Calculations on rhombohedral C4Cl3CoO4Pb (space group R3) (lattice parameters set to C4Cl3CoO4Ge values) with r²SCAN+D3(BJ) yield a calculated band gap of 2.11 eV.